Calculated properties

1. threefold vacancy beside Sn and Sr in HfO2 at Δμ(O) = −3 eV: HSE06 optical depth of the first electron 3.58 eV, binding energy 2.71 eV